DFT results

HSEsol gives InZn₂CuSr (space group Imm2, no. 44) a unit cell volume of 209.5 Å³ and a number of atoms in the cell of 10.
r2SCAN gives Ag₃Hf₂B₃ (space group P-3m1, no. 164) a unit cell volume of 220.5 Å³, a number of atoms in the cell of 16 and a volume per atom of 13.78 Å³.
PET-OMat-S (machine-learned potential) gives Al₆Nb (space group C2/m, no. 12) a unit cell volume (Z = 2) of 234.5 Å³ and a volume per atom of 16.75 Å³.
MS1 predicts that ZnScSe2 (space group P4/mmm) has a unit cell volume (Z = 1) of 81.97 Å³ and a volume per atom of 20.49 Å³.